DFT (r2SCAN) predicts that Tl₆TeO₆ [R3̄, no. 148] has an energy above the convex hull of 0.0 meV atom⁻¹, a crystal binding energy relative to isolated atoms of 3.37 eV/atom, a D_calc of 9.51 g/cm³ and a DFT+SOC formation energy of -0.850 eV/atom. DFT (r2SCAN) predicts that NdPO4 [P6222] (at 600 K) has a 50% thermal conductivity accumulation frequency of 57 cm-1 and a 90% thermal conductivity accumulation frequency of 198 cm-1. r2SCAN+rVV10 gives the tetragonal YVO₄(110)/cubic SrS(100) interface an interfacial work of separation of 0.463 J m⁻², a shortest interatomic distance across the interface of 2.53 Å and a dipole-induced potential shift at the interface of 0.622 eV. DFT (r2SCAN) gives Cr₄SiSe₈ [F4̄3m, no. 216] a calculated E_gap of 0.52 eV. r2SCAN + SOC predicts that n-type carriers in BaCaZr₂O₆ [Imm2, no. 44] has a S (300 K, doping 1e+18 cm⁻³) of -543 μV/K, a S (300 K, doping 1e+19 cm⁻³) of -348 μV/K, a S (300 K, doping 1e+20 cm⁻³) of -181 μV/K and a S (300 K, doping 1e+21 cm⁻³) of -80 μV/K. r2SCAN+U+rVV10 gives MnInIBr₄ [C2/m, no. 12] a mean Mn Bader volume of 15.3 Å³, a mean In Bader volume of 19.2 Å³, a mean I Bader volume of 48.1 Å³ and a mean Br Bader volume of 40.7 Å³. DFT (r2SCAN) gives Cu5AuGe2 [I4/mmm] an ε″ (interband, 3 eV) of 11 and an ε″ (interband, 5 eV) of 6.6. TM gives NbMo₂SiC₄ [P3m1, no. 156] a formation enthalpy of 0.15 eV/atom. DFT (r2SCAN) predicts that orthorhombic Y(CO₃)(OH) has a conduction-band density-of-states effective mass of 7.9 m0, a conduction band effective density of states Nc at 300 K of 5.6e+20 per cm³, a gap to the next-higher conduction band of 0.00 eV, an effective mass (holes) of 3.2 m0, a m*_DOS,h of 4.6 m0 and an effective density of states for holes at T = 300 K of 2.5e+20 per cm³. r2SCAN + SOC gives klebelsbergite (Sb₄O₄(SO₄)(OH)₂) a valence-band spin splitting of 0.00 meV, a magnitude of the conduction-band spin splitting of 7 meV and a linear spin-splitting coefficient of the conduction band of 0.15 eV Å. DFT-PBEsol gives In5GaTe8 [I-4] (-1.5% uniaxial strain along [001]) a mean atomic volume of 31.5 Å³/atom. DFT (r2SCAN) gives NiPdCu₃ [P1̄, no. 2] a Ni 3d contribution to N(EF) in states per eV per Ni atom of 1.17, a Pd 4d contribution to N(EF) in states per eV per Pd atom of 0.32 and a Cu 3d contribution to N(EF) in states per eV per Cu atom of 0.13. DFT (r2SCAN) predicts that B8 baria has a mean onsite force constant of the barium atoms of 100 N/m and a mean onsite force constant of the oxygen atoms of 64 N/m. vdW-DF3-opt2 predicts that the (11-20) surface of ScIn2AlN4 [R3m] (6.3 Å film) has a calculated E_gap of 0.00 eV. DFT (r2SCAN) predicts that Ce₂ZrSe₅ [Pnma, no. 62] has a mean atomic volume of 24.9 Å³/atom. r2SCAN + SOC gives n-type carriers in BaRu₂Ge₂ [Fddd, no. 70] (remark: The undoped crystal's own electrons and holes change the coefficient by 10 μV/K or more up to 10²¹ per cm³ at 300 K, up to 10²¹ at 600 K and up to 10²¹ at 900 K, and the second set's often at heavier doping and lower temperature too. Those values, of which some even have their sign reversed, hang on the overlap, and on giving electrons and holes the same relaxation time. HSE06 gives these bands no gap) a max. power factor/τ (T = 300 K) of 2.4 ×10¹⁰ W/(m K² s), a max. power factor/τ (T = 600 K) of 2.6 ×10¹⁰ W/(m K² s) and a max. power factor/τ (T = 900 K) of 2.9 ×10¹⁰ W/(m K² s). DFT (r2SCAN) predicts that Ca2Mg3Au9 [C222] has a real part of the dielectric constant at a wavelength of 633 nm of -11 and an imaginary part of the dielectric function at 633 nm of 19. DFT (r2SCAN) predicts that MnPd₇ [Cmmm, no. 65] has a calculated E_gap of 0.00 eV. r2SCAN+rVV10 shifted to the HSE06 gap gives Tl3YbS3 [P21/m] a RI (long-wavelength limit) of 2.94, an electronic dielectric constant of 8.64, an index of refraction at 589 nm of 2.04, a Δn(λ → ∞) of 0.355, an optical birefringence at 589 nm of 0.976 and a threshold energy for direct absorption of 1 per micrometer of 1.57 eV. DFT (r2SCAN) predicts that NpNiSi₃ [I4mm, no. 107] has a net magnetic moment μ of 0.78 Bohr magnetons per atom. DFT (r2SCAN) predicts that uranium diarsenide (UAs₂) [P4/nmm, no. 129] has a formation enthalpy of -0.89 eV/atom. In experiments on UAs2 (P4/nmm), the formation enthalpy is -251 kJ/mol (298 K). r2SCAN+U+rVV10 predicts that RbNaFe₂Cl₆ [C2/c, no. 15] has a Rb 4p PDOS per atom integrated over occupied states of 6.0, an occupied Rb 4p band centre relative to the VBM of -9.39 eV, a Fe 3d PDOS per atom integrated over occupied states of 6.2, an occupied Fe 3d band centre relative to the VBM of -3.52 eV, a Cl 3p PDOS per atom integrated over occupied states of 5.7 and an occupied Cl 3p band centre relative to the VBM of -2.45 eV. r2SCAN+rVV10 predicts that molybdenum sulfoselenide (MoSeS) [P6̄m2, no. 187] (at 300 K) has a κL along a in a single 100 nm grain of 29 W/m-K, a phonon thermal conductivity in the b direction inside one 100 nm grain of 29 W/m-K and a grain-interior phonon thermal conductivity parallel to c at 100 nm grain size of 0.44 W/m-K. r2SCAN+rVV10 gives Ba₂Pd₆BiTe [C2/m, no. 12] a Bi 6p PDOS per atom integrated over occupied states of 3.7, a centre of gravity of the occupied Bi 6p states with respect to the Fermi energy of -3.25 eV, a Te 5s PDOS per atom integrated over occupied states of 1.7, a centre of gravity of the occupied Te 5s states with respect to the Fermi energy of -12.69 eV, a Te 5p PDOS per atom integrated over occupied states of 4.4 and a centre of gravity of the occupied Te 5p states with respect to the Fermi energy of -4.40 eV. r2SCAN+rVV10 gives C₇H₁₃Cl₃HgN₂ [Cc, no. 9] an elastic modulus c46 of -1.0 GPa. DFT (r2SCAN) gives Pd₂GaAl₈ [C2/m, no. 12] a G-modulus of 55.8 GPa, a modulus of elasticity of 142 GPa, a ν of 0.27, a D_calc of 4.70 g/cm³, a K of 103 GPa and a universal elastic anisotropy index of 0.26. DFT (r2SCAN) gives Zr₄CoGe [P4/mcc, no. 124] a net magnetic moment μ of 0.01 Bohr magnetons per atom. DFT (r2SCAN) predicts that Ra₂Ag₅AmS₆ [C2/m, no. 12] has a calculated E_gap of 0.00 eV. DFT-PBEsol predicts that ZnGa₂SiAs₄ [I4̄2m, no. 121] (-1% biaxial strain in the (100) plane) has a lowest optical phonon frequency at Γ (imaginary shown as negative) of 71.30 cm-1. DFT (r2SCAN) predicts that ErS on SiGe(001) has a specific interface energy γi of 0.68 J m⁻². hybrid DFT (HSE06) gives barium metasilicate (BaSiO₃) [P2₁2₁2₁, no. 19] a calculated smallest direct band-gap energy Eg,dir of 6.50 eV and a calculated electronic band gap Eg with SOC included of 6.37 eV. DFT-PBEsol gives Mg3Sc3Zn2Al [P-62m] (on the lattice of Mg3Y3Zn2Al) an electrical resistivity at 300 K of 57.1 μΩ cm.